BaFe2O4 (Cmc21) / r2SCAN+U / u<sub>rms</sub>(Ba) along a at 298 K 0.089 Å / u<sub>rms</sub>(Ba) along b at 298 K 0.094 Å / rms displacement of Ba along c at 298 K 0.103 Å / u<sub>rms</sub>(Fe) along a at 298 K 0.087 Å / u<sub>rms</sub>(Fe) along b at 298 K 0.079 Å / rms displacement of Fe along c at 298 K 0.083 Å
RbTlI2Br2 (Pnna) / DD-r2SCANH with spin-orbit coupling / theoretical E<sub>g</sub> 3.77 eV